First-principles data

film of hexagonal Pt2B(0001) on cubic SrTe(100) by r2SCAN+rVV10 -> shortest distance across 2.68 Å, interface dipole 2.36 eV
ordered In0.375Ga0.625P (Amm2), neutral Li_i center, 32-atom simulation cell by DFT-r2SCAN -> largest shift of a host atom 0.099 Å
Ag1 Br8 Na6 (Fm-3m) by r2SCAN+rVV10 -> magnetisation 0.029 T, spin polarisation at Fermi level -100 %
C14H6AgN7O3 (Cm) by r2SCAN+rVV10 -> bulk over shear modulus 4.90, longitudinal sound speed 3.15 km/s, transverse sound speed 1.26 km/s, mean sound speed 1.43 km/s, Debye temperature 188 K, minimum lattice thermal conductivity 0.61 W/(m K)